First-principles data

DFT-r2SCAN predicts that Cu7S3Cl4 in R3 has a width of the transparency window above the lowest plasmon of 0.33 eV, an energy width of the hyperbolic regime of 0.00 eV, a chroma C* of 19, a lightness L* of 36, a CIELAB a* of -10 and a b* (yellowness/blueness) of 17.